Simulation summary

According to r2SCAN+rVV10, KTaSeF4 (Cmc21) has a calculated density of 4.69 g/cc, a formation energy with respect to competing phases of 42 meV/atom and a cohesive energy (E_coh) of 5.15 eV atom⁻¹. At the PET-OMat-S (machine-learned potential) level, half-Heusler ScPtBi shows an ω_max(Γ) of the simulation cell of 220.0 cm-1. According to SevenNet-l3i5 (machine-learned potential), ScMgGe (P63/mmc) has a Hill-averaged shear modulus G_H of 18.07 GPa, a Hill Young's modulus E_H of 49.98 GPa, a ν_VRH of 0.383, a longitudinal wave speed c_L in a polycrystal of 4.879 km/s, an isotropic aggregate V_S of 2.122 km/s and a θ_D from elastic constants of 264.8 K. According to r²SCAN, Cs2BiF5 (I4mm) has a calculated density of 4.87 g/cc, a formation energy with respect to competing phases of 76 meV/atom and a cohesive energy (E_coh) of 3.75 eV atom⁻¹. According to r2SCAN+rVV10, ordered Cs0.5Rb0.5HBr2 (C2/m) has a V/N of 35.0 Å³ per atom. According to r²SCAN, Zr2Ag2Al (I4/mmm) has a photon-energy span of the hyperbolic band of 0.00 eV, a chroma C* of 4, a L* of 77, an a* of 2, a CIELAB yellow-blue coordinate b* of -3 and a minimum ħω_p over polarizations of 3.36 eV. At the HSE06 level, ordered HgSe0.5Te0.5 (P-4m2) shows a calculated band gap of 0.00 eV. At the the Bethe-Salpeter equation for an X-ray absorption spectrum (on r2SCAN's bands) level, (NF3)(CF4) (R3m) shows a N K-edge XANES first-peak cross section (BSE) of 26.16 Mb.